Q: What does r²SCAN with HSE06 band edges give for Mg_Sn in MgSn₂O₃ (Pnma, #62) (Wyckoff position 4c at (0.27, 0.25, 0.5)) (remark: further charges may be stable)?
A: The PL FWHM (300 K, hole capture, initial charge -2) is 0.47 eV.

Task: estimate the r²SCAN with HSE06 band edges result for V_Ca in monocalcium aluminate (P2₁/m, #11).
Answer: luminescence band width at 300 K for capture of an electron by the defect with charge -1 0.76 eV

Task: estimate the DD-RSH-CAM result for Oᵢ in tetragonal perovskite barium titanate (remark: By its imaginary polar vibration the perfect crystal would distort at 0 K, and these numbers are for the undistorted form).
Answer: luminescence band width at 300 K for capture of an electron by the defect with charge +1 0.94 eV

Q: What does r²SCAN with HSE06 band edges give for F_O in tetragonal yttrium tantalate (I4₁/a, #88)?
A: The PL FWHM (300 K, hole capture, initial charge 0) is 0.69 eV.

Q: What does r²SCAN with HSE06 band edges give for Ti_Ta in Sr₂RhTaO₆ (I4/m, #87) (remark: further charges may be stable)?
A: The luminescence band width at 300 K for capture of an electron by the defect with charge 0 is 0.47 eV.

Q: What does r²SCAN+rVV10 with HSE06 band edges give for Co_Zn in CdZn₃Te₄ (P4̄3m, #215)?
A: The PL FWHM (300 K, hole capture, initial charge -1) is 0.22 eV.

Q: What does r²SCAN with HSE06 band edges give for N on W's site in ScWN3 (P21/m)?
A: The luminescence band width at 300 K for capture of an electron by the defect with charge 0 is 0.48 eV.

Task: estimate the r²SCAN with HSE06 band edges result for K_Ba in Ba(NO₃)Cl (Pnma, #62) (remark: further charges may be stable).
Answer: luminescence band width at 300 K for capture of an electron by the defect with charge 0 0.72 eV

Q: What does r²SCAN with HSE06 band edges give for Sb on Cu's site in Cu3SbSe3 (Pnma) (site 4c at 0.21 0.25 0.05) (remark: further charges may be stable)?
A: The luminescence band width at 300 K for capture of an electron by the defect with charge +2 is 0.24 eV.

Q: What does r²SCAN with HSE06 band edges give for F_O in La₄Zr₃O₁₂ (P1, #1) (1a position with (x, y, z) = (0.66, 0.49, 0.18))?
A: The PL FWHM (300 K, hole capture, initial charge 0) is 0.59 eV.

Task: estimate the r²SCAN with HSE06 band edges result for V_O in ZnSc₂O₄ (Fd3̄m, #227) (remark: further charges may be stable).
Answer: PL FWHM (300 K, hole capture, initial charge +1) 0.69 eV

Q: What does r²SCAN with HSE06 band edges give for N on O's site in AlGeO3 (P-31m)?
A: The luminescence band width at 300 K for capture of an electron by the defect with charge 0 is 0.68 eV.

Q: What does r²SCAN with HSE06 band edges give for N on O's site in MgSO4 (Cmcm) (site 8g at 0.23 0.46 0.25) (remark: further charges may be stable)?
A: The luminescence band width at 300 K for capture of an electron by the defect with charge 0 is 0.93 eV.

Task: estimate the DD-RSH-CAM result for Ge_P in β-zinc diphosphide (atomic position 4e: 0.08, 0.74, 0.89).
Answer: PL FWHM (300 K, hole capture, initial charge -1) 0.24 eV